Calculated properties

compound & space group & method & result \\
\hline
NbReO6 & P21 & r2SCAN+rVV10 & unit cell volume (16 atoms) 206.7 Å³ \\
tetragonal Sr2HfRuO6 & P4/mmm & rVV10 & unit cell volume 135.4 Å³; number of atoms in the cell 10 \\
ferroelectric LiTaO3 & R3c & MACE-MPA-0 (machine-learned potential) & unit cell volume (hexagonal axes, 30 atoms) 326.0 Å³; volume per atom 10.87 Å³ \\
hexagonal Ti2ZnB2 & P-6m2 & DFT-PBE & unit cell volume 60.45 Å³; number of formula units Z 1 \\
SrMgSn & Pnma & DFT-r2SCAN & unit cell volume (12 atoms) 354.5 Å³; volume per atom 29.54 Å³ \\
rhombohedral Al7P4Sb3 & R3 & BEEF-vdW & unit cell volume (hexagonal axes, 42 atoms) 1028 Å³ \\
Ho4CdS7 & Cm & DFT-r2SCAN & unit cell volume (24 atoms) 533.8 Å³ \\
orthorhombic bismuth vanadate (BiVO4) & Cmmm & DFT-PBEsol & unit cell volume 152.1 Å³; number of atoms in the cell 12 \\
rhombohedral ordered Cd0.2Mg0.8S0.4Se0.6 & R3m & MACE-MPA-0+D3(BJ) (machine-learned potential) & unit cell volume (hexagonal axes) 756.4 Å³; number of atoms in the cell 30 \\
trigonal MgSnSe2 & P-3m1 & DFT (LDA) & unit cell volume (Z = 1) 92.60 Å³ \\
NaAgLuF5 & Pm & DFT-r2SCAN & unit cell volume (8 atoms) 108.1 Å³ \\
monoclinic TiNbSi4 & P2_1/m & PET-MAD-S 1.6 (machine-learned potential) & unit cell volume (Z = 2) 173.0 Å³ \\
GaAlNP & Pmn21 & WC & unit cell volume 123.3 Å³; number of atoms in the cell 8; volume per atom 15.41 Å³ \\
monoclinic Tl3GaCr2Te6 & C2/m & r2SCAN+rVV10 & unit cell volume 679.7 Å³; number of formula units Z 2; volume per atom 28.32 Å³ \\
orthorhombic RbAg2Br3 & Cmc2_1 & r2SCAN+rVV10 & unit cell volume 729.8 Å³; number of atoms in the cell 24; volume per atom 30.41 Å³ \\
hexagonal BaMn3SnO9 & P-6c2 & PBE+U & unit cell volume 458.1 Å³; number of formula units Z 2 \\
cubic TaTc & Pm-3m & DFT-r2SCAN & unit cell volume 31.88 Å³; number of atoms in the cell 2 \\
Zn2SeTe & Pmn21 & DFT-r2SCAN & unit cell volume 204.5 Å³; number of formula units Z 2 \\
YSc2Ga2N5 & R-3m & DFT-PBEsol & unit cell volume (hexagonal axes) 332.2 Å³; number of formula units Z 3 \\
tetragonal ordered Cd0.5Zn0.5Te & P-4m2 & DFT-PBEsol & unit cell volume 123.9 Å³; number of atoms in the cell 4 \\
monoclinic Ti2ZrMoC4 & C2/m & MACE-MPA-0 (machine-learned potential) & unit cell volume 175.4 Å³; number of atoms in the cell 16; volume per atom 10.96 Å³ \\
tetragonal ordered CaCdSi0.25Ge0.75 & I4mm & DFT-PBEsol & unit cell volume 549.2 Å³; number of atoms in the cell 24; volume per atom 22.89 Å³ \\
orthorhombic CdZnSe2 & Pmc2_1 & DFT (LDA) & unit cell volume 192.7 Å³; number of formula units Z 2; volume per atom 24.09 Å³ \\
orthorhombic Ba2SrOs3Ir3B6 & Cmme & DFT-r2SCAN & unit cell volume 1062 Å³; number of atoms in the cell 60; volume per atom 17.70 Å³ \\